Q: What does PBE+D3(BJ)-ATM give for SnZrO3 (space group R3m)?
A: The volume of the unit cell (hexagonal axes) is 220.9 Å³, the number of formula units Z is 3 and the volume per atom is 14.73 Å³.

Task: estimate the r²SCAN result for Cd3SSeTe (space group P3m1).
Answer: unit cell volume (6 atoms) 177.2 Å³

Task: estimate the r²SCAN result for Tl23Ga(P2O7)6 (space group P31m).
Answer: unit cell volume 1303 Å³, number of formula units Z 1 and volume per atom 16.70 Å³

Q: What does r²SCAN give for V6FeRh (space group Cmmm)?
A: The unit-cell volume (Z = 2) is 207.2 Å³.

Q: What does PBE+U give for MgEuPb (space group Pnma)?
A: The volume of the unit cell is 364.6 Å³ and the number of formula units Z is 4.

Q: What does r²SCAN+D4 give for BiXeF7 (space group P1)?
A: The unit-cell volume (9 atoms) is 164.3 Å³ and the volume per atom is 18.26 Å³.

Task: estimate the PBEsol result for zinc-blende GaP (space group F-43m).
Answer: unit cell volume (8 atoms) 160.5 Å³ and volume per atom 20.06 Å³

Q: What does HSE06 give for CsCuO2 (space group Cmcm)?
A: The conventional cell volume (Z = 4) is 353.4 Å³ and the volume per atom is 22.09 Å³.

Q: What does MACE-MPA-0 (machine-learned potential) give for Zr5Ga (space group P4/mmm)?
A: The unit cell volume is 131.2 Å³ and the number of atoms in the cell is 6.

Task: estimate the PET-OMat-S (machine-learned potential) result for MnP-type zirconium monotelluride.
Answer: unit-cell volume 197.2 Å³, number of formula units Z 4 and volume per atom 24.66 Å³

Q: What does r²SCAN give for Ge2ON2 (space group Cmc2_1)?
A: The unit-cell volume (Z = 4) is 276.0 Å³.

Q: What does PBEsol give for LiCd2GaS4 (space group I-42m)?
A: The unit cell volume (Z = 2) is 355.4 Å³.

Q: What does PBEsol give for MnCoFe2Pt4Pd2Ni2 (space group Pm)?
A: The volume of the conventional unit cell is 158.7 Å³ and the number of formula units Z is 1.

Q: What does r²SCAN give for Ca6HfO8 (space group Fm-3m)?
A: The unit cell volume (Z = 4) is 865.2 Å³.

Task: estimate the HSEsol result for MgAg2SnSe4 (space group I-42m).
Answer: conventional cell volume 426.1 Å³, number of atoms in the cell 16 and volume per atom 26.63 Å³

Task: estimate the r²SCAN+rVV10 result for SrCd2As2 (space group P-3m1).
Answer: unit cell volume (Z = 1) 127.2 Å³ and volume per atom 25.43 Å³